DFT results

We ran r2SCAN+rVV10 with HSE06 band edges on As vacancy in In3AsP2 [Cc] (remark: further charges may be stable) and found that its transition level (+1/−1) above Ev is 0.69 eV and its transition level (+1/−1) below Ec is 0.38 eV.

We ran r2SCAN on L21 InCu2Pr and found that its number of 5p electrons per indium atom in filled states is 2.5 and its occupied In 5p band center relative to the Fermi level is -2.17 eV.

When GeTe2 [I-42d] is calculated with r2SCAN, the valence band edge slope dE_v/dT at 300 K with fixed lattice parameters is 0.15 meV/K, the ZPR_v at fixed lattice constants is 15 meV and the electron–phonon renormalisation of the valence band maximum at 300 K with fixed lattice parameters is 54 meV.

When ordered Hg0.375Mg0.625S0.875Se0.125 [#156] is calculated with r2SCAN, the heat of formation is -1.08 eV per atom.

We ran PBEsol+D3+SOC on cyclohexaselenium (Se) (at p = 4.5 GPa) (remark: doubtful) and found that its electron effective mass is 0.23 mₑ.

We ran r2SCAN on GaCo3Ge2 [#191] and found that its number of 3d electrons per cobalt atom in filled states is 7.9, its occupied Co 3d band center relative to the Fermi level is -2.14 eV, its number of 4s electrons per gallium atom in filled states is 1.4, its occupied Ga 4s band center relative to the Fermi level is -6.55 eV, its number of 4p electrons per gallium atom in filled states is 2.1 and its occupied Ga 4p band center relative to the Fermi level is -3.40 eV.

We ran r2SCAN on CeIrIn [P-62m] and found that its Ce-5d N(EF) per eV per Ce atom is 0.69, its Ce-4f N(EF) per eV per Ce atom is 2.02, its Ir-5d N(EF) per eV per Ir atom is 0.27, its In-5s N(EF) per eV per In atom is 0.030 and its In-5p N(EF) per eV per In atom is 0.53.

We ran r2SCAN+D3(BJ) on RhCuTe4 [P2/m] (+1.6% uniaxial strain along [100]) and found that its volume per atom is 25.0 Å^3/atom.

We ran r2SCAN on CuTiBaAs2 [#119] and found that its electronic DOS at the Fermi energy is 0.59 per eV per atom.

We ran r2SCANh on chalcopyrite MnGeP2 and found that its computed smallest direct gap is 2.26 eV.

We ran vdW-DF3-opt2 on a neutral Si vacancy (next to 2 Si and 2 Te) in a sheet of Si2Te (24-atom cell) and found that its computed E_LUMO − E_HOMO is 0.000 eV.

When SnMgPb3Te5 [#160] is calculated with PET-OMat-S (machine-learned potential), the lowest optical phonon frequency at Γ (imaginary shown as negative) is 28.11 cm-1.

We ran r2SCAN on ScCuF5 [#15] and found that its electron DOS mass mde is 31 mₑ, its conduction band effective density of states Nc at 300 K is 4.3e+21 per cm³, its energy of the next same-spin conduction band above the lowest conduction band is 3.36 eV, its mh* is 7.1 mₑ, its hole DOS mass mdh is 15 mₑ and its effective DOS Nv (T = 300 K) is 1.5e+21 per cm³.

We ran r2SCAN on GaZnAuZr [#47] and found that its minimum Au–Zn interatomic distance is 2.85 Å and its minimum Zr–Ga interatomic distance is 2.85 Å.

We ran r2SCAN+rVV10 on AgCuSr2Sb2 [#187] and found that its electron effective mass in the ab plane is 0.21 mₑ and its electron effective mass along c is 1.4 mₑ.

We ran HSE06+SOC on holes in In2Te2S [I41md] and found that its (S²σ/τ)_max at T = 300 K subject to abs(S) ≥ 100 μV/K is 18 ×10¹⁰ W/(m K² s).

When Tl3PaF7 [Cm] is calculated with HSE06, the computed bandgap energy is 1.99 eV.

We ran r2SCAN on Zn2Cu8Mn [#2] and found that its average net Bader charge per Mn atom is 0.64 e, its average net Bader charge per Cu atom is -0.13 e and its average net Bader charge per Zn atom is 0.18 e.

When CoMn3 [#63] is calculated with r2SCAN, the net magnetization is 1.12 Bohr magnetons per atom.

We ran r2SCAN+rVV10 shifted to the HSE06 gap on Al2Ni2Se5 [#164] and found that its computed energy difference ΔE (absorption onset minus band gap) is 0.41 eV, its lowest photon energy with direct absorption coefficient α_dir ≥ 10 μm⁻¹ is 2.49 eV, its α at 589 nm (direct transitions only) is 0.00 per μm and its ideal PCE at 0.5 μm absorber thickness (direct transitions only) is 14.8 %.

We ran r2SCAN on TcCs2F6 [#164] and found that its specific heat cv at 298 K is 0.409 J g⁻¹ K⁻¹.

When a chlorine atom occupying a boron lattice site in Ni2PdB [#63] (1 in every 6 substituted) is calculated with PBEsol, the substitutional energy is 2.85 eV.

We ran r2SCAN+rVV10 on Ba3SrTe4 [Cmmm] and found that its r.m.s. amplitude of vibration of tellurium parallel to the a axis at 298 K is 0.111 Å, its root-mean-square displacement of tellurium atoms along b at 298 K is 0.114 Å and its 298 K rms displacement ⟨u_c²⟩^(1/2) of tellurium atoms is 0.111 Å.

We ran r2SCAN on Y2Rh5Ga2Sb [P4/mbm] and found that its shear modulus is 60.5 GPa, its modulus of elasticity in tension is 161 GPa, its transverse contraction ratio is 0.33, its density is 9.29 g/cm³, its K is 155 GPa and its universal elastic anisotropy index is 0.11.

We ran HSE06+SOC on the AlP–ZnS heterointerface, (110) orientation, at the in-plane lattice constant of AlP and found that its ΔEv (AlP relative to ZnS) is 0.607 eV, its computed band gap of AlP is 2.25 eV and its computed band gap of ZnS is 3.18 eV.

When a free-standing 2D crystal of Ga2In4Te3Se3 [#8] (layer count 2) is calculated with LDA (remark: doubtful), the surface EA is 4.34 eV.

When p-type carriers in ScLaGe2O7 [#5] is calculated with HSE06+SOC, the 600 K Seebeck coefficient when doped to 1e+18 carriers per cubic centimeter is 765 μV/K, the 600 K Seebeck coefficient when doped to 1e+19 carriers per cubic centimeter is 567 μV/K, the 600 K Seebeck coefficient when doped to 1e+20 carriers per cubic centimeter is 369 μV/K and the 600 K Seebeck coefficient when doped to 1e+21 carriers per cubic centimeter is 178 μV/K.

When Ni50W50 glass is calculated with r2SCAN (remark: a learned potential made the glass), the density is 15.1 g/cm³.

When GaCo2Se4 [#227] is calculated with r2SCAN, the volume per atom is 19.0 Å^3/atom.

When amorphous Fe70B24Co6 is calculated with r2SCAN (remark: a learned potential made the glass), the density is 7.34 g/cm³.

When AlAu3Ca2Ge4 [#115] is calculated with r2SCAN, the minimum Au–Ge interatomic distance is 2.48 Å, the minimum Al–Ge interatomic distance is 2.63 Å and the minimum Ca–Au interatomic distance is 3.21 Å.

When tetragonal CsAgO(100) grown on orthorhombic AlGaN2(010) [wurtzite (10-10)] is calculated with r2SCAN+rVV10, the separation work is 0.92 J/m², the shortest interatomic distance across the interface is 1.82 Å and the interface dipole is -1.77 eV.